With r2SCAN+rVV10, we obtain for SrPbO<sub>2</sub> in Cc a density of 7.75 g/cc, an E<sub>compound</sub> − E<sub>competing</sub> phases of 21 meV/atom and a crystal binding energy relative to isolated atoms of 4.82 eV atom⁻¹.
Calculations on NaFe(TeO3)2 in P21/c with r2SCAN yield a density of 5.39 g/cc and a crystal binding energy relative to isolated atoms of 4.10 eV atom⁻¹.
With r2SCAN, we obtain for CuMnGaS<sub>3</sub> in Cm a density of 4.03 g/cc, an E<sub>compound</sub> − E<sub>competing</sub> phases of 22 meV/atom and a crystal binding energy relative to isolated atoms of 3.96 eV atom⁻¹.
With r2SCAN, we obtain for Sc<sub>3</sub>ZnC in Pm-3m a density of 3.88 g/cc, a crystal binding energy relative to isolated atoms of 4.75 eV atom⁻¹ and a density of states at the Fermi level of 0.59 per eV per atom.
Calculations on EuTaO4 in I41/a with r2SCAN yield a density of 8.56 g/cc and a crystal binding energy relative to isolated atoms of 6.82 eV atom⁻¹.
Calculations on CaBeSi in P-6m2 with r2SCAN yield a density of 2.24 g/cc, an E<sub>compound</sub> − E<sub>competing</sub> phases of 51 meV/atom, a crystal binding energy relative to isolated atoms of 3.89 eV atom⁻¹ and a density of states at the Fermi level of 0.35 per eV per atom.
With r2SCAN, we obtain for PbVWO6 in P4mm a density of 7.16 g/cc, an E<sub>compound</sub> − E<sub>competing</sub> phases of 67 meV/atom, a crystal binding energy relative to isolated atoms of 5.81 eV atom⁻¹ and a density of states at the Fermi level of 0.19 per eV per atom.
Calculations on ordered BiGa<sub>0.5</sub>Al<sub>0.5</sub>O<sub>3</sub> in Pm with r2SCAN+rVV10 yield a density of 8.25 g/cc, an E<sub>compound</sub> − E<sub>competing</sub> phases of 32 meV/atom and a crystal binding energy relative to isolated atoms of 4.90 eV atom⁻¹.